r²SCAN+rVV10 run on TaFrSiS5 (space group P-1, No. 2) finished: m* of holes at 10° from the c-axis = 0.57 m0, hole eff. mass (9° from a) = 3.2 m0, hole effective mass at 3° from the normal to the ac plane = 11 m0
r²SCAN+rVV10 with HSE06 band edges run on rock-salt BaSe (space group Fm-3m), N on Se's site finished: 0–0 transition energy for hole capture starting from charge state -1 = 1.74 eV, Franck–Condon shift for hole capture at charge -1 = 0.64 eV, average vibrational quantum for hole capture by a center of charge -1 = 14 meV, lower-bound estimate of the Huang–Rhys parameter S for hole trapping in charge state -1 = 46.2, ΔE_b (classical, nonradiative hole capture, q = -1) = 0.48 eV, luminescence peak if a centre of charge -1 captures a hole radiatively = 1.10 eV
DFT (r2SCAN) run on BeTe (space group P42/mnm, No. 136) finished: computed VBM–CBM gap = 2.31 eV [experimental value: BeTe (F-43m): band gap = 2.8 eV (indirect)]
DFT (r2SCAN) run on UNd2Ca3N6 (space group C2/m, No. 12) finished: shortest U–N bond length = 2.22 Å, shortest Ca–N bond length = 2.50 Å, shortest Nd–N bond length = 2.51 Å